We ran HSE06 on CaGa2Si2As2 (space group R-3m) and found that its calculated least direct gap is 1.18 eV.
When Rb6Br2Cl3F (space group C2/m) is calculated with HSE06, the calculated least direct gap is 5.76 eV, the calculated band gap with spin-orbit coupling is 5.64 eV and the calculated least direct gap with spin-orbit coupling is 5.64 eV.
When SrWON2 (space group Pca21) is calculated with HSE06, the calculated least direct gap is 2.00 eV, the calculated band gap with spin-orbit coupling is 1.98 eV and the calculated least direct gap with spin-orbit coupling is 1.98 eV.
When Fr2KTbI6 (space group Fm-3m) is calculated with HSE06 (remark: 4f levels left out), the calculated least direct gap is 4.34 eV, the calculated band gap with spin-orbit coupling is 4.09 eV and the calculated least direct gap with spin-orbit coupling is 4.09 eV.
We ran HSE06 on BaSbS2F (space group P-1) and found that its calculated least direct gap is 2.58 eV, its calculated band gap with spin-orbit coupling is 2.45 eV and its calculated least direct gap with spin-orbit coupling is 2.55 eV.
We ran HSE06 on RbBa2AsO (space group Pnma) and found that its calculated least direct gap is 1.33 eV and its calculated band gap with spin-orbit coupling is 1.30 eV.
We ran HSE06 on CrTa2O6 (space group P-1) and found that its calculated least direct gap is 1.18 eV and its calculated band gap with spin-orbit coupling is 1.16 eV.
We ran HSE06 on Cs2Mg2W3O12 (space group P213) and found that its calculated least direct gap is 6.41 eV, its calculated band gap with spin-orbit coupling is 6.38 eV and its calculated least direct gap with spin-orbit coupling is 6.40 eV.
We ran HSE06 on NaAgZnGeO4 (space group I-4) and found that its calculated least direct gap is 2.91 eV and its calculated band gap with spin-orbit coupling is 2.41 eV.
When AgAuS4 (space group P2/c) is calculated with HSE06, the calculated least direct gap is 1.57 eV, the calculated band gap with spin-orbit coupling is 1.05 eV and the calculated least direct gap with spin-orbit coupling is 1.59 eV.
When YScGeO5 (space group C2/c) is calculated with HSE06, the calculated least direct gap is 5.35 eV and the calculated band gap with spin-orbit coupling is 5.36 eV.
When PbMnCl4 (space group I41/amd) is calculated with HSE06, the calculated least direct gap is 4.61 eV and the calculated band gap with spin-orbit coupling is 3.90 eV.
We ran HSE06 on Rb2Np3HfO12 (space group R-3m) and found that its calculated least direct gap is 3.49 eV.
When A-type Pr2O3 (space group P-3m1) (on the r2SCAN structure) is calculated with HSE06 (remark: 4f levels left out), the calculated least direct gap is 5.54 eV.
When Si3O6S (space group P21) is calculated with HSE06, the calculated least direct gap is 3.38 eV.
When CdSnO3 (R-3) is measured, the band gap is 3.07 eV (ilmenite). We ran r²SCAN on ilmenite CdSnO3 (space group R-3) and found that its calculated least direct gap is 1.90 eV and its calculated band gap with spin-orbit coupling is 1.80 eV.